r2SCAN meta-GGA gives tetragonal Na$_{4}$SiO$_{4}$ [P$\bar{4}$2$_{1}$c] a cell volume (Z = 2) of 219.8 Å³ and a volume per atom of 12.21 Å³.
DFT (PBEsol) predicts that monoclinic Si$_{2}$CGe [C2/m] (remark: doubtful: a label or description may not fit the structure that was computed) has a cell volume (Z = 2) of 131.0 Å³.
r2SCAN meta-GGA gives tetragonal Sn$_{2}$SiGeO$_{8}$ [I$\bar{4}$m2] a unit cell volume of 263.8 Å³, a number of formula units Z of 2 and a volume per atom of 10.99 Å³.
PET-OMAD-S (machine-learned potential) gives hexagonal HfZr$_{2}$NbN$_{4}$ [P$\bar{6}$m2] a conventional cell volume (Z = 1) of 90.27 Å³ and a volume per atom of 11.28 Å³.
r2SCAN meta-GGA predicts that tetragonal Yb$_{2}$GaSi$_{2}$ [P4/mbm] has a unit cell volume of 199.7 Å³, a number of atoms in the cell of 10 and a volume per atom of 19.97 Å³.
DFT (PBEsol) predicts that trigonal Co$_{2}$Cu [P$\bar{3}$m1] has a unit cell volume of 32.41 Å³, a number of atoms in the cell of 3 and a volume per atom of 10.80 Å³.
r2SCAN meta-GGA predicts that orthorhombic MnRhGe [Pnma] has a cell volume V (Z = 4) of 178.6 Å³ and a volume per atom of 14.88 Å³.
rev-vdW-DF2 gives NaCl-type TmAs a volume of the conventional unit cell (Z = 4) of 185.2 Å³.
r2SCAN+D4 predicts that rock salt ThN [Fm$\bar{3}$m] has a volume of the unit cell (8 atoms) of 137.1 Å³ and a volume per atom of 17.14 Å³.
r2SCAN meta-GGA predicts that monoclinic Ac$_{3}$Fe$_{2}$Sb$_{6}$ [P2/c] has a unit-cell volume (Z = 4) of 1302 Å³ and a volume per atom of 29.60 Å³.
r2SCAN+D4 predicts that rhombohedral LiSiS [R$\bar{3}$m] has a conventional cell volume (hexagonal axes, Z = 6) of 332.6 Å³ and a volume per atom of 18.48 Å³.
GAM predicts that orthorhombic LaAgHgGa$_{2}$ [F222] has a volume of the conventional unit cell (20 atoms) of 465.3 Å³ and a volume per atom of 23.27 Å³.
r2SCAN meta-GGA gives BaPdAg [P63/mmc] a conventional cell volume of 166.6 Å³ and a number of formula units Z of 2.
r2SCAN meta-GGA gives IrPdCuGa [F-43m] a unit cell volume (16 atoms) of 215.4 Å³.
MS2 gives trigonal NaKSeS [P3m1] a unit cell volume of 114.6 Å³, a number of atoms in the cell of 4 and a volume per atom of 28.66 Å³.
PBE+U predicts that monoclinic BaV$_{2}$O$_{5}$ [C2] has a unit-cell volume (48 atoms) of 613.0 Å³.